Calculated properties

* orthorhombic RbCuThSeS2 [No. 63], elements: metals: HSE06 (remark: another defect is cheaper) minimum swap energy ΔE_swap over pairs of unlike atoms 2.71 eV
* hexagonal Co2HfGe [No. 194]: r2SCAN minimum swap energy ΔE_swap over pairs of unlike atoms 1.26 eV
* cubic PdSbTe [No. 198]: r2SCAN+rVV10 minimum swap energy ΔE_swap over pairs of unlike atoms 0.17 eV
* monoclinic AgCdInS3 [No. 8]: r2SCAN+rVV10 minimum swap energy ΔE_swap over pairs of unlike atoms 0.18 eV
* MnCo7 [Fm-3m]: r2SCAN minimum swap energy ΔE_swap over pairs of unlike atoms -0.01 eV
* SrMnGe [P4/nmm], elements: metals: r2SCAN+rVV10 minimum swap energy ΔE_swap over pairs of unlike atoms 3.43 eV
* cubic V4Mo3Al [No. 229], elements: metals: r2SCAN minimum swap energy ΔE_swap over pairs of unlike atoms 0.25 eV
* chalcopyrite CuBSe2: r2SCAN minimum swap energy ΔE_swap over pairs of unlike atoms 2.21 eV